Computed values

| compound | symmetry | functional | result |
|---|---|---|---|
| CaMgO$_2$ (calcium magnesium oxide) | No. 36 | DFT-r2SCAN | volume of the conventional unit cell (Z = 40) 2043 Å³; volume per atom 12.77 Å³ |
| Ti4RuCu3 | P4mm | MACE-MPA-0 (machine-learned potential) | volume of the conventional unit cell 116.5 Å³; number of formula units Z 1; volume per atom 14.56 Å³ |
| NASICON-type RbSn$_2$P$_3$O$_{12}$ | - | PET-MAD-S 1.6 (machine-learned potential) | volume of the conventional unit cell (hexagonal axes, Z = 6) 1448 Å³ |
| SnTaO$_3$ | No. 5 | DFT-PBEsol | volume of the conventional unit cell (Z = 4) 334.2 Å³; volume per atom 16.71 Å³ |
| K$_2$NiP$_2$ | No. 63 | DFT-r2SCAN | volume of the conventional unit cell (Z = 4) 460.8 Å³; volume per atom 23.04 Å³ |
| Ti$_3$Zn | No. 139 | DFT-r2SCAN | volume of the conventional unit cell 129.6 Å³; number of atoms in the cell 8; volume per atom 16.20 Å³ |
| VGeO$_4$ | No. 65 | DFT-PBE | volume of the conventional unit cell (12 atoms) 119.2 Å³; volume per atom 9.932 Å³ |
| RhCu2Al6 | P2/m | DFT-r2SCAN | volume of the conventional unit cell (Z = 1) 146.0 Å³ |
| Al$_5$BN$_3$P$_3$ | No. 8 | MACE-MPA-0 (machine-learned potential) | volume of the conventional unit cell (Z = 2) 333.3 Å³; volume per atom 13.89 Å³ |
| Ta$_5$Ge$_3$ | No. 140 | DFT-r2SCAN | volume of the conventional unit cell 527.0 Å³; number of atoms in the cell 32 |
| LuCdAsSe | No. 156 | r²SCAN+rVV10 | volume of the conventional unit cell 101.6 Å³; number of atoms in the cell 4 |
| Pd$_4$SbTe$_7$ | No. 156 | vdW-DF-cx | volume of the conventional unit cell 289.0 Å³; number of formula units Z 1 |
| TiIrSi | Pnma | DFT-r2SCAN | volume of the conventional unit cell 173.5 Å³; number of formula units Z 4 |
| Sr$_2$NbInO$_6$ | No. 225 | DFT-PBE | volume of the conventional unit cell 561.5 Å³; number of formula units Z 4 |
| Rh$_2$CuSn | No. 123 | r²SCAN-L | volume of the conventional unit cell 59.96 Å³; number of atoms in the cell 4; volume per atom 14.99 Å³ |
| NbV2Re6N6 | P63/mmc | DFT-r2SCAN | volume of the conventional unit cell 317.1 Å³; number of formula units Z 2; volume per atom 10.57 Å³ |